Calculations on the Ag–Cu bimetal interface with r²SCAN yield an interface energy of 0.433 J/m^2 and an ideal work of separation of 2.043 J/m^2.
With r2SCAN+rVV10, we obtain for rhombohedral In3Te2 in #166 a net magnetic moment μ of 0.00 μB per atom.